Simulation summary

Crystal  Symmetry  Case  Method  Remark  Result
Mn3Ir5  Cmmm  -  r²SCAN  -  sizes of spin moments (with spin-orbit coupling, Ir) 0.17 μB; net spin moment (with spin-orbit coupling) 2.16 μB per formula unit
HfV2CrC4  R3m  -  EV93  -  calculated band gap 0.00 eV
MgZrIrPd  F-43m  -  r²SCAN  -  mean Bader basin volume (Mg) 5.3 Å³; mean Bader basin volume (Zr) 12.8 Å³; mean Bader basin volume (Ir) 27.3 Å³; mean Bader basin volume (Pd) 21.6 Å³
Sr2Zr7O16  R-3  point defect Zr_i  r²SCAN with HSE06 band edges  further charges may be stable  zero phonon line (hole capture at charge +3) 3.59 eV; relaxation energy (hole capture at charge +3) 1.48 eV; emission peak if radiative (hole capture at charge +3) 2.11 eV; emission width at 300 K (hole capture at charge +3) 0.75 eV